DFT results

[r2SCAN meta-GGA] hexagonal Hf4AuPN2 (P-6m2): colour CIELAB (L*) = 80, colour CIELAB (a*) = -2, colour CIELAB (b*) = 13, colour CIELAB (C*) = 13
[r2SCAN meta-GGA] rhombohedral ZnTe6O13 (R-3): elastic constant (C11) = 107 GPa, elastic constant (C12) = 26.1 GPa, elastic constant (C13) = 14.3 GPa, elastic constant (C33) = 112 GPa, elastic constant (C44) = 19.0 GPa, elastic constant (C14) = 3.4 GPa
[r2SCAN meta-GGA] Nb8Au (I4/mmm): reflectance (450 nm) = 56 %, reflectance (550 nm) = 61 %, reflectance (633 nm) = 65 %, reflectance (650 nm) = 66 %
[r²SCAN+rVV10 with HSE06 band edges] R-3m Pt3Te4(0001) on P63mc InN(10-10) (remark: this method failed a lab check: a barrier's change between two metals on one substrate): electron barrier = -0.65 eV, hole barrier = 1.33 eV
[r2SCAN meta-GGA] rhombohedral Ag3AuO2 (R-3m): formation energy = -0.15 eV/atom
[r2SCAN meta-GGA] tetragonal CoPd3 (I4/mmm): width of hyperbolic range = 0.00 eV, mean interband ε2 from 800 to 2500 nm = 48
[r²SCAN+rVV10] triclinic Pb5GeO8 (P-1): volume = 15.9 Å³/atom
[r2SCAN meta-GGA] orthorhombic Ba3MgGa4 (Pmmn): permittivity at 633 nm (ε1) = 0.50, permittivity at 633 nm (ε2) = 22
[r2SCAN meta-GGA] VAuGa (P4/nmm), (001) surface, ending in Au over Ga: tensile surface stress averaged over directions = -0.7 N/m
[r2SCAN meta-GGA] orthorhombic CaLa3Zn2 (Pmc2_1): states at the Fermi level per eV per atom of its element (Ca 3d) = 0.46, states at the Fermi level per eV per atom of its element (La 5d) = 0.93, states at the Fermi level per eV per atom of its element (La 4f) = 0.11, states at the Fermi level per eV per atom of its element (Zn 3d) = 0.010
[r²SCAN + SOC] C40 chromium disilicide (remark: The undoped crystal's own electrons and holes change the coefficient by 10 μV/K or more up to 10¹⁹ per cm³ at 600 K and up to 10²⁰ at 900 K, and the second set's often at heavier doping and lower temperature too. Those values hang on the gap, and on giving electrons and holes the same relaxation time. HSE06 gives these bands a gap of 1.37 eV): undoped Seebeck coefficient with scattering by density of states (300 K) = -200 μV/K, undoped Seebeck coefficient with scattering by density of states (600 K) = -54 μV/K, undoped Seebeck coefficient with scattering by density of states (900 K) = 23 μV/K
[DFT (PBEsol)] monoclinic Ta3AlSi5 (C2): formation energy = -0.54 eV/atom
[PET-MAD-S 1.6 (machine-learned potential)] tetragonal CsRbCa2Sb2 (P4mm): lowest optical phonon at the zone centre (negative if imaginary) = 49.02 cm⁻¹, mean lattice thermal conductivity at 300 K = 1.585 W/(m K), lattice thermal conductivity across the c axis at 300 K = 1.916 W/(m K), lattice thermal conductivity along the c axis at 300 K = 0.924 W/(m K), mean lattice thermal conductivity at 300 K with a single isotope of each element = 1.606 W/(m K)
[r2SCAN meta-GGA] a-Mo-B-Ti-W (30 at.% B, 10 at.% Ti and 6 at.% W, balance Mo) (remark: a learned potential made the glass): Kubo-Greenwood resistivity at 300 K = 149 μΩ cm
[r²SCAN + SOC] rhombohedral Ca3Ni6Pd2Pt (R-3m): orbital moments (spins along c, Ni) = 0.038 μB, orbital moments (spins along c, Pd) = 0.008 μB, orbital moments (spins along c, Pt) = 0.019 μB, orbital moments (spins along a, Ni) = 0.039 μB, orbital moments (spins along a, Pd) = 0.011 μB, orbital moments (spins along a, Pt) = 0.026 μB
[HSE06 hybrid DFT] K2LiGdH6 (Fm-3m): calculated band gap = 3.19 eV
[r2SCAN meta-GGA] hexagonal Hf3Zr3MnTe2 (P-62m): states at Fermi level with spin-orbit coupling = 0.56 per eV per atom
[HSE06 hybrid DFT] monoclinic Rb2Dy2US6 (C2/m) (remark: 4f levels left out): calculated least direct gap = 2.75 eV
[r2SCAN meta-GGA] Sc2Rh5Ga (Pbam): calculated band gap = 0.00 eV
[DFT (PBEsol)] trigonal RuRh3Co2 (P3m1): formation energy = 0.09 eV/atom
[r2SCAN meta-GGA] orthorhombic BaMg2Au (Cmcm): calculated band gap = 0.00 eV
[r²SCAN+rVV10] monoclinic Cs(NH3)OH (P2_1/c): volume = 11.2 Å³/atom
[HSE06 + SOC] In0.4375Ga0.5625As0.1875P0.8125/In0.8125Al0.1875As on In0.875Al0.125P(001): electron barrier from the first layer into the second = -0.345 eV, hole barrier from the first layer into the second = -0.245 eV, calculated first layer's gap = 1.353 eV, calculated second layer's gap = 0.763 eV
[r2SCAN meta-GGA] cubic HfMnZn4 (F-43m): states at the Fermi level = 0.41 per eV per atom